compound	space group	method	volume of the conventional unit cell [Å³]	number of atoms in the cell
Ta4SiC2Sb	P-6m2	DFT-LDA	113.5	8